First-principles data

* Sn3PtK (space group I4mm, no. 107): r2SCAN electric field gradient (EFG) V_zz at potassium nuclei 0.77 ×10²¹ V/m², K quadrupolar asymmetry parameter η_Q 0.00, abs(C_Q) for K 1.12 MHz, highest NQR transition frequency for K 0.559 MHz
* (010) HgCs3Cl5 surface (space group Pnma, no. 62), top layer Cs, then Cl, from the bulk band edges: r²SCAN+rVV10 surface EA 1.91 eV